Computed values

At the MACE-MPA-0+D3(BJ) (machine-learned potential) level, In2Al2P3As (Cm) shows a unit-cell volume of 375.0 Å³ and a number of formula units Z of 2.